cubic uranium(VI) oxide in Pm-3m, cubic by MACE-MPA-0 (machine-learned potential) → cell volume V (Z = 1) 73.19 Å³
Nb2RuMo in C2/m by r2SCAN+SOC → volume of the unit cell 129.4 Å³, number of atoms in the cell 8
orthorhombic PtCoFe2 in Cmmm, orthorhombic by MACE-MPA-0 (machine-learned potential) → unit-cell volume 103.9 Å³, number of formula units Z 2
tetragonal In3CuSb2S2 in P-4m2, tetragonal by HSE12s → volume of the unit cell (Z = 1) 222.4 Å³, volume per atom 27.80 Å³
cubic AlPtGe in F-43m, cubic by TPSS → cell volume V (12 atoms) 211.6 Å³
tetragonal ScSr2SbO6 in I4/m, tetragonal by GGA-PBEsol → conventional cell volume (20 atoms) 258.2 Å³, volume per atom 12.91 Å³
orthorhombic TlCNS in Pbcm, orthorhombic by GGA-PBEsol → cell volume V (16 atoms) 327.0 Å³
C2N2S2Se in Pnma by PET-OMat-S+D3(BJ) (machine-learned potential) → unit cell volume 533.3 Å³, number of formula units Z 4
monoclinic Be9C3N2 in P2/m, monoclinic by r²SCAN → cell volume (Z = 4) 379.7 Å³
orthorhombic Ba3N in Cmme, orthorhombic by HSEsol+SOC → unit cell volume 671.2 Å³, number of formula units Z 4
BaMgPd2Zn2 in P-3m1 by LDA → volume of the unit cell (Z = 1) 120.7 Å³, volume per atom 20.11 Å³
monoclinic MgNaBO3 in C2/m, monoclinic by r²SCAN → volume of the conventional unit cell 237.6 Å³, number of formula units Z 4
tetragonal Au2Sc in I4/mmm, tetragonal by r²SCAN → unit cell volume (Z = 2) 109.8 Å³
CuPt2S4 in P2/m by r²SCAN → volume of the unit cell (Z = 2) 250.7 Å³
LiCaCl3 in C2/m by r²SCAN → conventional cell volume (Z = 4) 502.2 Å³, volume per atom 25.11 Å³
rhombohedral Mo2Nb3Ta2 in R-3m, rhombohedral by r²SCAN → unit cell volume (hexagonal axes) 361.8 Å³, number of formula units Z 3
PtAg3 in Pm-3m by r²SCAN → unit-cell volume (4 atoms) 66.69 Å³
monoclinic SnMgGe2O6 in C2/c, monoclinic by SevenNet-l3i5 (machine-learned potential) → cell volume 595.1 Å³, number of atoms in the cell 40
CuPt-ordered GaAlAs2 in R3m by SCAN → unit cell volume (hexagonal axes) 272.9 Å³, number of formula units Z 3, volume per atom 22.74 Å³
monoclinic neodymium disulfide in P2_1/c, monoclinic by MACE-MPA-0 (machine-learned potential) → unit cell volume (Z = 4) 265.5 Å³
tetragonal niobium dioxide in I4_1/amd, tetragonal by GGA-PBEsol (remark: doubtful) → volume of the conventional unit cell (12 atoms) 139.6 Å³
monoclinic Hf3RbCs2Ge3SbO16 in Cc, monoclinic by r2SCANh → cell volume 2174 Å³, number of atoms in the cell 104
BaPbBiSbS6 in Cm by PET-MAD-S 1.6 (machine-learned potential) → unit cell volume (20 atoms) 531.9 Å³, volume per atom 26.59 Å³
tetragonal gallium monoxide in I4/mmm, tetragonal by optB88-vdW → unit cell volume (8 atoms) 115.2 Å³
cubic GaSr3O in Pm-3m, cubic by GGA-PBEsol → unit cell volume (Z = 1) 131.0 Å³
Cu3Au-type Nb3Si by r²SCAN → unit cell volume 66.75 Å³, number of formula units Z 1
orthorhombic ordered TiSi0.5Ge0.5 in Pmma, orthorhombic by LDA → cell volume 131.7 Å³, number of atoms in the cell 8, volume per atom 16.47 Å³
hexagonal ordered Mg0.5Cd0.5I in P6_3/mmc, hexagonal by vdW-DF3-opt2 → conventional cell volume 328.3 Å³, number of atoms in the cell 8, volume per atom 41.04 Å³
CeNO4 in I41/amd by GGA-PBE → cell volume 293.4 Å³, number of formula units Z 4, volume per atom 12.23 Å³
monoclinic MoRe4Ta2 in C2/m, monoclinic by vdW-DF2 → unit cell volume 235.3 Å³, number of atoms in the cell 14
D022 Ni3V in I4/mmm, tetragonal by LAK → conventional cell volume 91.19 Å³, number of formula units Z 2
tetragonal ScIn6BN8 in P-42m, tetragonal by MACE-MPA-0 (machine-learned potential) → cell volume V 226.6 Å³, number of formula units Z 1, volume per atom 14.16 Å³